According to r2SCAN+rVV10 with HSE06 band edges, the V_{H} defect in C9H21P [P-1] (atomic position 2i: 0.21, 0.45, 0.49) has a (+1/0) charge transition level above the VBM of 0.73 eV, a donor ionization energy (+1/0) of 4.88 eV, an acceptor ionization energy (0/-1) of 3.89 eV and a (0/-1) charge transition level below the CBM of 1.73 eV. According to DD-RSH-CAM, N on S's site in RhSF [P3m1] has a (+1/0) charge transition level above the VBM of 0.19 eV, a donor ionization energy (+1/0) of 2.20 eV, an acceptor ionization energy (0/-1) of 2.15 eV and a (0/-1) charge transition level below the CBM of 0.24 eV. According to HSE06, the N_{Te} defect in Ga4GeSb2Te [I-42m] has an acceptor ionization energy (0/-1) of 0.01 eV and a (0/-1) charge transition level below the CBM of 0.90 eV. At the DD-RSH-CAM level, the Mo_{Te} defect in CdMoTeO6 [P-42_1m] shows a (+2/+1) charge transition level above the VBM of 2.47 eV, a (+2/+1) charge transition level below the CBM of 2.76 eV, a (+1/0) charge transition level above the VBM of 3.07 eV, a donor ionization energy (+1/0) of 2.16 eV, an acceptor ionization energy (0/-1) of 3.67 eV and a (0/-1) charge transition level below the CBM of 1.56 eV.